Simulation summary

formula & symmetry & system & functional & remark & result & expt. \\
\hline
SrMn2N2 & I4/mmm & - & r²SCAN & - & volumetric mass density 5.57 g/cm³; energy relative to competing phases 63 meV atom⁻¹; crystal binding energy relative to isolated atoms 4.21 eV atom⁻¹ & - \\
alpha-Sn & - & -0.8% uniaxial strain along [110] & SCAN & - & electronic DOS in a window of about ±0.2 eV centered on the Fermi energy 0.079 states/eV per atom & - \\
Sc$_3$BN & P3m1 & - & anisotropic Eliashberg theory in PBEsol & - & T$_c$ obtained by solving the anisotropic Eliashberg equations 3.2 K & - \\
Ba5Sb2O9Cl2 & R-3m & - & r²SCAN & - & magnetic moment 0.00 Bohr magnetons per atom & - \\
CoTl$_2$LiF$_6$ & P$\bar{3}$m1 & - & r2SCAN+U & - & volumetric mass density 6.67 g/cm³; energy relative to competing phases 63 meV atom⁻¹ & - \\
OsY & Pm$\bar{3}$m & - & r²SCAN & - & shear modulus G 54 GPa; Young's modulus of elasticity 144 GPa & - \\
GaBNAs & P$\bar{6}$m2 & - & PBE+D3(BJ) & - & Hill shear modulus 42.76 GPa; polycrystalline Young's modulus (Hill) 107.5 GPa; second-order elastic constant C$_{11}$ 387.2 GPa; second-order elastic constant C$_{12}$ 139.4 GPa; second-order elastic constant C$_{13}$ 2.36 GPa; second-order elastic constant C$_{33}$ 29.07 GPa & - \\
Co2Pt & Pnma & - & the learned potential PET-OMATPES, at its own relaxed structure and not DFT's & - & MLIP-relaxed volume 12.50 A^3/atom; E$_f$ (MLIP energies, MLIP-relaxed geometries) -0.099 eV atom⁻¹; machine-learned force field energy above the hull of competing phases at MLFF-optimised geometries 44 meV atom⁻¹ & - \\
ordered CuBr$_{0.25}$Cl$_{0.75}$ & P$\bar{4}$3m & - & GFN1-xTB (tight binding) & - & bulk elastic modulus 57 GPa & - \\
YbBa$_2$I$_6$ & P$\bar{6}$2m & - & r2SCAN+rVV10 & - & volumetric mass density 5.85 g/cm³; energy relative to competing phases 36 meV atom⁻¹; crystal binding energy relative to isolated atoms 3.65 eV atom⁻¹ & - \\
CaCu5-type Ni$_5$La & P6/mmm & - & r²SCAN & - & volumetric mass density 8.56 g/cm³; energy relative to competing phases -33 meV atom⁻¹; crystal binding energy relative to isolated atoms 4.77 eV atom⁻¹; density of states at the Fermi level 0.70 per eV per atom & density = 8.27 g/cm³ (CaCu5 type, calculated from unit cell) \\
Li$_2$NaF$_3$ & Immm & - & PBEsol & - & bulk elastic modulus 62 GPa & - \\
half-Heusler PdLuSb & - & - & HSE06 & - & calculated direct band gap 1.373 eV & - \\
PdSnS & Pmn21 & - & r2SCAN+rVV10 & - & formation energy per atom -0.55 eV atom⁻¹ & - \\
NiMgP & F$\bar{4}$3m & - & r²SCAN & doubtful: it includes the strain energy of another functional's geometry & formation energy per atom -0.50 eV atom⁻¹ & - \\
K$_3$As & P6$_3$/mmc & - & vdW-DF3-opt2 & - & magnetic moment 0.00 Bohr magnetons per atom & - \\